Simulation summary

[EAM (force field)] Co4Ag3 (R-3m): unit-cell volume (hexagonal axes, Z = 3) = 291.5 Å³
[SevenNet-l3i5 (machine-learned potential)] MgSO4 (F-43m): unit-cell volume = 483.0 Å³, number of formula units Z = 4, volume per atom = 20.13 Å³